Simulation summary

orthorhombic RaPb$_4$S$_5$ (Immm) | r²SCAN+rVV10 | calculated band gap 1.31 eV
TiBi2 (Fddd), (100) surface, 8.6 Å film | HSE | calculated band gap 0.00 eV
orthorhombic Na$_2$UTeO$_7$ (Ama2) | r²SCAN | K$_0$ 85 GPa
rhombohedral bismuth(III) telluride (R$\bar{3}$m), uniaxial [11$\bar{2}$0] strain of -3% | HSE06+D3(BJ) | minimum optical phonon frequency ω$_{min}$ at the Γ point (imaginary modes negative) 44.05 1/cm
triclinic Eu$_3$UO$_7$ (P$\bar{1}$) | r²SCAN | calculated band-gap energy (incl. SOC) 0.00 eV
W2RhPt5 (Amm2) | r²SCAN | Im ε$_{inter}$ at ħω = 3 eV 37 | Im ε$_{inter}$ at ħω = 5 eV 8.7
tetragonal Ba$_5$GeSi$_2$ (I4/mcm) | r²SCAN | color coordinate L* 73 | CIELAB red-green coordinate a* -4 | colour coordinate b* 9 | metric chroma C*$_{ab}$ 9
indium beta-alumina (InAl$_{11}$O$_{17}$), holes | HSE06 with spin–orbit coupling | 600 K Seebeck coefficient when doped to 1e+18 carriers per cubic centimeter 753 μV K⁻¹ | 600 K Seebeck coefficient when doped to 1e+19 carriers per cubic centimeter 554 μV K⁻¹ | 600 K Seebeck coefficient when doped to 1e+20 carriers per cubic centimeter 355 μV K⁻¹ | 600 K Seebeck coefficient when doped to 1e+21 carriers per cubic centimeter 152 μV K⁻¹
CaY2Pd3 (P4/mmm) | r²SCAN | Fermi-level density of states 0.53 per eV per atom
tetragonal Hf$_2$PtGa$_2$ (P4/mbm) | r²SCAN | ρλ along the worst axis 40.4 ×10⁻¹⁶ Ω m²
tetragonal La$_8$Rh$_5$Ag (I$\bar{4}$) | r²SCAN | plasma energy 1.48 eV | v$_F$,rms 3.15 ×10⁵ m/s | electrical resistivity times electron MFP 78.7 ×10⁻¹⁶ Ω m² | lowest plasma frequency ω$_p$ 1.36 eV | maximum plasma frequency 1.54 eV | ρλ product along the best axis 76.5 ×10⁻¹⁶ Ω m²
monoclinic Zn$_3$TeS$_2$ (Cc) | r²SCAN | ⟨V$_{Bader}$⟩(Zn) 14.3 Å^3 | ⟨V$_{Bader}$⟩(Te) 36.9 Å^3 | ⟨V$_{Bader}$⟩(S) 26.9 Å^3
monoclinic Tl$_3$DySc$_2$S$_6$ (C2/m) | r²SCAN | m$_e$* (DOS) 1.4 m0 | effective density of states for electrons at T = 300 K 4.2e+19 per cm³ | energy offset of the second conduction band from the first 0.21 eV | hole eff. mass 0.37 m0 | effective hole mass for density of states calculations 0.45 m0 | hole effective density of states (Nv) at 300 K 7.6e+18 per cm³
orthorhombic MgZnS$_2$ (Pna2$_1$), temperature: 300 | r²SCAN+rVV10 | c-axis lattice thermal conductivity at 300 K from the Boltzmann transport equation with r2SCAN 13.60 W m⁻¹ K⁻¹
orthorhombic C$_{12}$H$_{12}$N$_4$NiO$_4$ (Fddd) | r²SCAN+rVV10 shifted to the HSE06 gap | zero-frequency electronic refractive index 1.73 | optical dielectric constant 2.99 | refractive index at 589 nm 1.77 | zero-frequency electronic birefringence Δn(0) 0.209 | birefringence Δn at 589 nm 0.239 | V-number 24
orthorhombic Sc$_5$SbTe$_4$ (Immm) | r²SCAN | DOS within ~0.2 eV of E$_F$ 0.677 states/eV per atom